Formula & Space group & Functional & Result \\
\hline
tetragonal La10O3Sn4 & I4/mmm & r²SCAN & room-temperature resistivity 85.0 μΩ-cm \\
orthorhombic In2Y3Zn9 & Immm & r²SCAN & elastic constant C44 60.9 GPa; elastic constant C55 46.5 GPa; elastic constant C66 62.8 GPa \\
orthorhombic CsB3O5 (cesium triborate) & P212121 & r²SCAN & occupation n_5p per Cs atom 5.9; DOS-weighted average of E − E_VBM over occupied Cs 5p states -6.04 eV; occupation n_2p per B atom 1.1; DOS-weighted average of E − E_VBM over occupied B 2p states -4.76 eV; occupation n_2p per O atom 4.9; DOS-weighted average of E − E_VBM over occupied O 2p states -2.70 eV \\
rhombohedral Bi2SnTe4 & R-3m & r2SCAN+rVV10 & elastic constant C11 73.3 GPa; elastic constant C12 18.1 GPa; elastic constant C13 20.3 GPa; elastic constant C33 36.2 GPa; elastic constant C44 25.2 GPa; elastic constant C14 12.8 GPa \\